DFT results

GeO2 (germanium oxide) (space group Cc, no. 9) | DFT (PBEsol) | volume of the unit cell: 390.5 Å³ | number of formula units Z: 8
Ti4Ta3CrN6 (titanium tantalum chromium nitride) (space group C2/m, no. 12) | DFT (PBEsol) | cell volume: 299.0 Å³ | number of formula units Z: 2
HfZrTiTe6 (hafnium zirconium titanium telluride) (space group Cm, no. 8) | rev-vdW-DF2 | cell volume V: 517.6 Å³ | number of atoms in the cell: 18 | volume per atom: 28.76 Å³
Cu4TiSe4 (space group I-42m) | r²SCAN+rVV10 | unit-cell volume: 349.0 Å³ | number of formula units Z: 2
HgMgSnSe2S2 (space group C2, no. 5) | PET-OMAD-S (machine-learned potential) | unit-cell volume (14 atoms): 373.0 Å³ | volume per atom: 26.64 Å³
Cd2BeO3 (space group Cmc21) | hybrid DFT (HSE06) | unit cell volume: 289.4 Å³ | number of formula units Z: 4
hcp zinc | DFT (LDA) | volume of the unit cell: 25.43 Å³ | number of atoms in the cell: 2
Ba4Se (barium selenide) (space group Pm-3m, no. 221) | r²SCAN+rVV10 | volume of the unit cell (5 atoms): 276.4 Å³
intermetallic Ca2Pd3Bi4 (space group I4/mmm, no. 139) | r²SCAN+rVV10 | volume of the conventional unit cell (Z = 4): 900.4 Å³
intermetallic Hf2ReAg (space group Fm-3m, no. 225) | DFT (r2SCAN) | unit cell volume (16 atoms): 293.0 Å³
Sr2Mg2SiGe (space group P4mm, no. 99) | TM | unit-cell volume: 152.0 Å³ | number of formula units Z: 1
Ca3SnO5 (calcium tin oxide) (space group I4/mcm, no. 140) | SevenNet-0 (machine-learned potential) | unit cell volume: 522.8 Å³ | number of formula units Z: 4 | volume per atom: 14.52 Å³
TiAlMo5 (space group Fmm2) | DFT (r2SCAN) | unit cell volume (28 atoms): 436.3 Å³ | volume per atom: 15.58 Å³
wurtzite cadmium(II) sulfide (space group P6_3mc, no. 186) | DFT (PBEsol) | volume of the conventional unit cell (Z = 2): 99.29 Å³
K2Na3In4I9 (potassium sodium indium iodide) (space group I4/mmm, no. 139) | r²SCAN+rVV10 | unit-cell volume: 1404 Å³ | number of atoms in the cell: 36
intermetallic LuHgIn2 (space group P4/mmm, no. 123) | DFT (r2SCAN) | unit-cell volume: 92.28 Å³ | number of formula units Z: 1